Simulation summary

SrLi2Ag in Cmcm by PET-OMat-S (machine-learned potential) -> cell volume per atom 26 A^3/atom